BaCaHg2Ge2 in P-6m2, 2 + 2 superlattice; GGA-PBEsol; E_f: -0.55 eV per atom
VMo₁₄Cr in #123; r²SCAN; E_f: 0.01 eV per atom
Mo₃NiB₃ in #63; r²SCAN; E_f: -0.51 eV per atom
CoSbTe in #198; HSE; E_f: -0.19 eV per atom